Compound, Space group, Method, Result
trigonal LiCaUBr6, P-31c, DFT-HSE06, max. abs. magnetic moment per U atom (within atomic spheres) 2.79 Bohr magnetons
orthorhombic Sr6Pt(CN2)2N3, P2_12_12, DFT-HSE06, max. abs. magnetic moment per Pt atom (within atomic spheres) 0.32 Bohr magnetons; max. abs. magnetic moment per N atom (within atomic spheres) 0.24 Bohr magnetons
cubic Ba2CrNbO6, Fm-3m, DFT-HSE06, max. abs. magnetic moment per Cr atom (within atomic spheres) 2.46 Bohr magnetons
triclinic Cr4Si4O13, P-1, DFT-HSE06, max. abs. magnetic moment per Cr atom (within atomic spheres) 3.13 Bohr magnetons